crystal & symmetry & theory & result \\
\hline
Sr$_{3}$Al$_{4}$O$_{9}$ & No. 2 & DFT-r2SCAN & electron-phonon contribution to the band gap temperature coefficient at room temperature (fixed lattice) -1.16 meV/K; explicit (electron-phonon) part of the zero-point shift of E$_{g}$ -641 meV; explicit electron-phonon contribution to the E$_{g}$ shift at room temperature (zero-point plus thermal) -858 meV \\
ordered ScOBr$_{0.5}$Cl$_{0.5}$ & No. 25 & DFT-r2SCAN & electron-phonon contribution to the band gap temperature coefficient at room temperature (fixed lattice) -0.87 meV/K; explicit (electron-phonon) part of the zero-point shift of E$_{g}$ -454 meV; explicit electron-phonon contribution to the E$_{g}$ shift at room temperature (zero-point plus thermal) -624 meV \\
ordered Ga$_{0.75}$Al$_{0.25}$Sb & No. 215 & DFT-r2SCAN & electron-phonon contribution to the band gap temperature coefficient at room temperature (fixed lattice) -0.27 meV/K; explicit (electron-phonon) part of the zero-point shift of E$_{g}$ -29 meV; explicit electron-phonon contribution to the E$_{g}$ shift at room temperature (zero-point plus thermal) -92 meV \\
CaSc2O4 & Pnma & DFT-r2SCAN & thermal expansion contribution to the band gap temperature coefficient at room temperature 0.00 meV/K; thermal-expansion term of the zero-point band-gap renormalisation 0.00 meV; implicit (lattice dilation) shift of E$_{g}$ at room temperature from its static-lattice value 0.00 meV \\
FeSi$_{4}$P$_{4}$ & No. 1 & DFT-r2SCAN & electron-phonon contribution to the band gap temperature coefficient at room temperature (fixed lattice) -0.24 meV/K; explicit (electron-phonon) part of the zero-point shift of E$_{g}$ -77 meV; explicit electron-phonon contribution to the E$_{g}$ shift at room temperature (zero-point plus thermal) -115 meV \\
Ba$_{2}$(BO$_{3}$)I & No. 164 & DFT-r2SCAN & temperature derivative of the energy gap at room temperature -1.03 meV/K; energy gap shift due to zero-point motion -380 meV; ΔE$_{g}$ at room temperature relative to the static-lattice gap -593 meV; temperature-induced bandgap shift from 0 K to 300 K -213 meV; isotropic average of the electronic dielectric tensor 3.30 \\
Mg$_{6}$GeO$_{8}$ & No. 225 & DFT-r2SCAN & thermal expansion contribution to the band gap temperature coefficient at room temperature -0.21 meV/K; thermal-expansion term of the zero-point band-gap renormalisation -75 meV; implicit (lattice dilation) shift of E$_{g}$ at room temperature from its static-lattice value -105 meV \\
Bi$_{2}$O$_{2}$Se & No. 139 & DFT-r2SCAN & electron-phonon contribution to the band gap temperature coefficient at room temperature (fixed lattice) 0.06 meV/K; explicit (electron-phonon) part of the zero-point shift of E$_{g}$ -107 meV; explicit electron-phonon contribution to the E$_{g}$ shift at room temperature (zero-point plus thermal) -67 meV \\
CaIn$_{2}$P$_{2}$ & No. 194 & DFT-r2SCAN & electron-phonon contribution to the band gap temperature coefficient at room temperature (fixed lattice) -0.17 meV/K; explicit (electron-phonon) part of the zero-point shift of E$_{g}$ -47 meV; explicit electron-phonon contribution to the E$_{g}$ shift at room temperature (zero-point plus thermal) -80 meV \\
monoclinic HfO$_{2}$ & No. 14 & DFT-r2SCAN & electron-phonon contribution to the band gap temperature coefficient at room temperature (fixed lattice) -0.49 meV/K; explicit (electron-phonon) part of the zero-point shift of E$_{g}$ -467 meV; explicit electron-phonon contribution to the E$_{g}$ shift at room temperature (zero-point plus thermal) -541 meV \\
BeGeAs$_{2}$ & No. 122 & DFT-r2SCAN & electron-phonon contribution to the band gap temperature coefficient at room temperature (fixed lattice) -0.30 meV/K; explicit (electron-phonon) part of the zero-point shift of E$_{g}$ -62 meV; explicit electron-phonon contribution to the E$_{g}$ shift at room temperature (zero-point plus thermal) -120 meV \\
In4AsP3 & P-43m & DFT-r2SCAN & thermal expansion contribution to the band gap temperature coefficient at room temperature -0.08 meV/K; thermal-expansion term of the zero-point band-gap renormalisation -23 meV; implicit (lattice dilation) shift of E$_{g}$ at room temperature from its static-lattice value -34 meV \\
Lu6WO12 & R-3 & DFT-r2SCAN & temperature derivative of the energy gap at room temperature -1.14 meV/K; energy gap shift due to zero-point motion -819 meV; ΔE$_{g}$ at room temperature relative to the static-lattice gap -1034 meV; temperature-induced bandgap shift from 0 K to 300 K -215 meV; isotropic average of the electronic dielectric tensor 4.40 \\
Ba2ZnSbP & P21/m & DFT-r2SCAN & temperature derivative of the energy gap at room temperature -0.05 meV/K; energy gap shift due to zero-point motion -39 meV; ΔE$_{g}$ at room temperature relative to the static-lattice gap -44 meV; temperature-induced bandgap shift from 0 K to 300 K -5 meV; isotropic average of the electronic dielectric tensor 9.30 \\
Ca$_{2}$GeO$_{4}$ & No. 62 & DFT-r2SCAN & thermal expansion contribution to the band gap temperature coefficient at room temperature -0.10 meV/K; thermal-expansion term of the zero-point band-gap renormalisation -30 meV; implicit (lattice dilation) shift of E$_{g}$ at room temperature from its static-lattice value -47 meV \\
ordered Mg$_{0.5}$Cd$_{0.5}$Te & No. 156 & DFT-r2SCAN & electron-phonon contribution to the band gap temperature coefficient at room temperature (fixed lattice) -0.52 meV/K; explicit (electron-phonon) part of the zero-point shift of E$_{g}$ -57 meV; explicit electron-phonon contribution to the E$_{g}$ shift at room temperature (zero-point plus thermal) -186 meV \\
CuInGa4Se8 & P-42m & DFT-r2SCAN & thermal expansion contribution to the band gap temperature coefficient at room temperature -0.10 meV/K; thermal-expansion term of the zero-point band-gap renormalisation -12 meV; implicit (lattice dilation) shift of E$_{g}$ at room temperature from its static-lattice value -33 meV \\